Eu2RhH7 (C2/c) was studied in r2SCAN meta-GGA, where its EFG tensor eigenvalue V_zz for Rh equals 2.37 ×10²¹ V/m² and its η_Q(Rh) equals 0.54. FeSn3 (I41/acd, no. 142) was studied in r2SCAN meta-GGA, where its Fe 3d contribution to N(E_F) in states per eV per Fe atom equals 0.69, its Sn 5s contribution to N(E_F) in states per eV per Sn atom equals 0.056 and its Sn 5p contribution to N(E_F) in states per eV per Sn atom equals 0.23. Nb3PdCu (I4mm, no. 107) was studied in r2SCAN meta-GGA, where its magnitude of C_Q(Cu) equals 2.72 MHz and its maximum copper nuclear quadrupole resonance (NQR) frequency equals 1.36 MHz. Within r2SCAN meta-GGA, La6In5Ge (Cmmm, no. 65) is found to have a CIE L* of 82, an a* of -1, a b* of 3 and a C* (CIELAB color) of 3. Within DD-PBE0, N (P63/mmc) (at 0.5 GPa) is found to have a photon energy at which the absorption coefficient reaches 10 μm⁻¹ of 14.63 eV, a R(589 nm) of 1.710 %, a refractive index at 589 nm of 1.301, an imaginary part of the refractive index at 589 nm of 0.000, a refractive index at 193 nm of 1.328 and an imaginary part of the refractive index at 193 nm of 0.000. Experimentally, N2 (solid) at ambient pressure has a refractive index of 1.22 (4 K). Within r2SCAN+rVV10, C18H12ClCu2N4O2 (Ama2, no. 40) is found to have a N_V (300 K) of 2.8e+20 cm^-3, a separation of the two highest valence bands in the VBM spin channel of 0.00 eV and an energy spacing ΔE between the α- and β-spin valence-band tops of 0.08 eV. Within r2SCAN meta-GGA, Ba4YCuW2O12 (P4/mmm, no. 123) is found to have a modulus of rigidity of 62.0 GPa, an E-modulus of 161 GPa, a transverse contraction ratio of 0.29, a theoretical density of 7.25 g/cc, a bulk modulus B of 130 GPa and a universal anisotropy of 0.01. Within r2SCAN meta-GGA, CaCo3B (Pm-3m, no. 221) is found to have a lowest zone-center optical phonon frequency (negative if imaginary) of -77.72 cm⁻¹.